Calculated properties

| Crystal | Symmetry | System | Theory | Remark | Result | experiment |
|---|---|---|---|---|---|---|
| Au₃Ni₂In | No. 187 | - | PBEsol | - | frequency of the lowest Γ-point optical mode (negative values denote imaginary frequencies) 35.69 cm^-1 | - |
| a-Si₂₀.₉Bi₈.₇Hf₅.₂O₆₅.₂ | - | - | r2SCAN+rVV10 | a learned potential made the glass | density d 4.91 g cm⁻³ | - |
| YSbS | No. 139 | - | r²SCAN | - | ε″ (interband, 0.5 eV) 1.6; ε″ (interband, 0.75 eV) 1.4; ε″ (interband, 1 eV) 2.3; ε″ (interband, 1.25 eV) 11; ε″ (interband, 1.5 eV) 9.0; ε″ (interband, 2 eV) 5.2 | - |
| ScZr₄Cu | No. 123 | - | r²SCAN | - | ρ_calc 6.07 g cm⁻³ | - |
| wurtzite gallium(III) nitride | No. 186 | +6.75% shear, axes [11̄00] and [112̄0] | LDA | - | frequency of the lowest Γ-point optical mode (negative values denote imaginary frequencies) 133.3 cm^-1 | - |
| C15 YRh₂ (100) on α-Bi₂Ti₄O₁₁ (100) | - | - | r2SCAN+rVV10 | this method failed a lab check: work of separation | separation work 2.75 J/m2 | - |
| Ra₂LaPaO₆ | No. 225 | - | r2SCAN + spin-orbit coupling | - | hole-band spin splitting 0.00 meV; linear-in-k valence-band spin-splitting parameter 0.00 eV Å; conduction-band spin splitting 0.00 meV; linear spin-splitting coefficient of the conduction band 0.00 eV Å | - |
| NbTcS4 | Pm | - | r2SCAN+rVV10 | - | mean atoms-in-molecules (AIM) charge on Nb 1.73 e; mean atoms-in-molecules (AIM) charge on Tc 0.91 e; mean atoms-in-molecules (AIM) charge on S -0.66 e | - |
| tristrontium dibismuthide | No. 148 | - | r2SCAN + spin-orbit coupling | The undoped crystal's own electrons and holes change the coefficient by 10 μV/K or more up to 10¹⁸ per cm³ at 300 K, up to 10¹⁹ at 600 K and up to 10¹⁹ at 900 K, and the second set's often at heavier doping and lower temperature too. Those values hang on the gap, and on giving electrons and holes the same relaxation time. r2SCAN usually makes a gap too narrow. HSE06 gives these bands a gap of 0.25 eV | intrinsic σ/τ along the a axis at 300 K 0.030 ×10¹⁸ per Ω m s; intrinsic σ/τ along the a axis at 600 K 0.41 ×10¹⁸ per Ω m s; intrinsic σ/τ along the a axis at 900 K 1.2 ×10¹⁸ per Ω m s; intrinsic electrical conductivity in the c direction divided by the relaxation time at 300 K 0.099 ×10¹⁸ per Ω m s; intrinsic electrical conductivity in the c direction divided by the relaxation time at 600 K 1.1 ×10¹⁸ per Ω m s; intrinsic electrical conductivity in the c direction divided by the relaxation time at 900 K 3.1 ×10¹⁸ per Ω m s | - |
| Sr2YAlTe5 | Cmc21 | La on Sr's site, site 4a at 0 0.12 0 | r2SCAN+rVV10 with HSE06 band edges | further charges may be stable | (+/0) charge transition level above the VBM 1.74 eV; (+/0) charge transition level below the CBM 0.03 eV | - |
| Mg₃₈GeO₄₀ | No. 10 | - | r²SCAN | - | V/N 9 Å3/atom | - |
| monoclinic strontium chromate | - | - | LDA | - | E_f -2.7 eV/atom | formation enthalpy = -2.479 eV/atom (monoclinic) |
| C10H14Br2Ru | P-1 | - | HSE06 | - | calculated direct gap Eg^dir 3.50 eV; calculated band-gap energy (incl. SOC) 3.40 eV | - |
| LaIr3Sn2 | P6/mmm | - | r²SCAN | - | unscreened intraband plasma energy 4.74 eV; lowest unscreened intraband plasma energy over electric-field directions 2.38 eV; energy of the lowest plasmon mode 13.85 eV; localized surface plasmon resonance quality factor −ε1/ε2 at 633 nm 0.22; solar absorptance of an opaque sample 40 %; visible transmittance T_vis at a film thickness of 10 nm 33 % | - |
| CsLiCoBr₄ | No. 11 | - | r2SCAN+U+rVV10 | - | average electron effective mass 28.00 m₀ | - |
| In₃Ga₃N₅As | No. 8 | N-site C (site 4 of 5), 1 of 15 replaced | LDA | doubtful: it includes the strain energy of another functional's geometry | substitutional energy 1.8 eV | - |
| HoAgTe₂ | No. 113 | - | HSE06 | 4f moments left out | total magnetic moment per atom 0.0 μB per atom | - |
| LiCa₂NTe | No. 123 | Li-site Co, 1 of 6 replaced | LC-ωPBE | doubtful: the moment doesn't fit the electron count, so bands are partly filled on this k-mesh | calculated energy separation between the highest filled and lowest empty states 0.000 eV; cell spin magnetic moment 2.25 Bohr magnetons; maximum local spin moment 2.053 Bohr magnetons | - |
| La2MgSn2 | P4/mbm | 119Sn Mössbauer spectrum | r²SCAN | - | Sn Mössbauer shift δ (w.r.t. CaSnO₃ or SnO₂) 1.91 mm/s; quadrupole splitting (QS) at the Sn site 1.48 mm/s; Sn-site Vzz -15.8 ×10²¹ V/m²; EFG asymmetry parameter η at the Sn site 0.90 | - |
| Mg₃Ga₂Al₃ | No. 194 | - | r²SCAN | - | reflectance at a wavelength of 450 nm 81 %; reflectance at a wavelength of 550 nm 80 %; reflectance at a wavelength of 633 nm 77 %; reflectance at a wavelength of 650 nm 77 % | - |
| C27H24FeN2 | P1 | - | r2SCAN+rVV10 | - | Fe-site Vzz 11.5 ×10²¹ V/m²; EFG asymmetry parameter η at the Fe site 0.02 | - |
| SrGaS₃ | No. 2 | T = 300 K | r²SCAN | - | median MFP of heat-carrying phonons 28 nm; median speed of heat-carrying phonons 2.2 km/s; median heat-carrier lifetime 10 ps | - |
| NaGaSe₂ | No. 140 | (100) surface | r²SCAN | - | surface energy γ 0.2 J/m2 | - |
| Sr₂ZrPd₃Sb₄ | No. 115 | - | r²SCAN | metallic, and in good metals electrons carry most of the heat | bulk/shear modulus ratio 3.25; longitudinal speed of sound 3.91 km/s; shear wave velocity 1.83 km/s; mean sound velocity vm 2.06 km/s; Debye temperature θD 210 K; κL,min 0.50 W m⁻¹ K⁻¹ | - |
| La₂Pd₃Sn₂ | No. 12 | - | r²SCAN | - | E_f -0.9 eV/atom | - |
| Sr3PtZn3 | C2/m | - | r²SCAN | - | calculated band gap 0.0 eV | - |
| Ag6F5 | C2/m | - | r²SCAN | - | visible transmittance T_vis at a film thickness of 10 nm 67 %; bandwidth of hyperbolic dispersion 0.25 eV; avg. Im ε_inter for λ from 800 to 2500 nm 1.2 | - |
| Zr₂MnZn | No. 123 | - | r²SCAN | - | stiffness matrix element C11 130 GPa; stiffness matrix element C12 75.8 GPa; stiffness matrix element C13 78.4 GPa; stiffness matrix element C33 111 GPa; stiffness matrix element C44 63.5 GPa; stiffness matrix element C66 55.1 GPa | - |
| Cs₃Mg₂H₇ | No. 139 | - | r2SCAN + spin-orbit coupling | - | r2SCAN gap with SOC 3.43 eV | - |
| CrCoNiRh | No. 47 | - | r²SCAN | - | mean atoms-in-molecules (AIM) charge on Cr 0.88 e; mean atoms-in-molecules (AIM) charge on Co 0.07 e; mean atoms-in-molecules (AIM) charge on Ni -0.25 e; mean atoms-in-molecules (AIM) charge on Rh -0.70 e | - |
| Cs₂EuNb₆Br₁₈ | No. 148 | - | r2SCAN+rVV10 | - | Nb 4d-band center vs. VBM (occupied states) -3.72 eV; occupation n_4p per Br atom 5.3; Br 4p-band center vs. VBM (occupied states) -4.64 eV | - |
| Rb₂PbCeO₄ | No. 10 | - | r²SCAN | - | E_f -2.2 eV/atom | - |